## ZrPbO$_{3}$ (Pbam)
BEEF-vdW results
unit cell volume (Z = 8): 592.4 Å³
volume per atom: 14.81 Å³

## HfLiGe (I4/mmm)
r²SCAN results
unit cell volume: 207.1 Å³
number of formula units Z: 4

## CoCr$_{2}$Ge (F$\bar{4}$3m)
GGA-PBEsol results
remark: doubtful
unit cell volume: 185.8 Å³
number of atoms in the cell: 16

## NiPt$_{2}$Ta (I$\bar{4}$m2)
N12 results
unit cell volume (Z = 2): 114.9 Å³

## GaTlSSe (C2/m)
rVV10 results
unit cell volume: 413.9 Å³
number of atoms in the cell: 16

## LaO (I$\bar{4}$3m)
GGA-PBEsol results
unit cell volume (Z = 8): 405.2 Å³

## Cu$_{5}$Ni$_{6}$Ir (Immm)
r²SCAN results
remark: doubtful
unit cell volume (Z = 2): 269.2 Å³

## Cu$_{2}$BeSiSe$_{4}$ (Amm2)
GGA-PBEsol results
unit cell volume (16 atoms): 310.0 Å³
volume per atom: 19.37 Å³

## MoW$_{2}$Si$_{4}$Ge$_{2}$ (C2)
GGA-PBE results
unit cell volume (Z = 2): 255.8 Å³

## Ti$_{2}$SiGe (C2/m)
r²SCAN results
unit cell volume: 121.7 Å³
number of formula units Z: 2
volume per atom: 15.22 Å³

## In2Al2NP3 (Amm2)
HISS results
unit cell volume (Z = 2): 314.3 Å³
volume per atom: 19.64 Å³

## Al$_{4}$PSb$_{3}$ (R3m)
BLYP results
unit cell volume (hexagonal axes): 704.4 Å³
number of atoms in the cell: 24
volume per atom: 29.35 Å³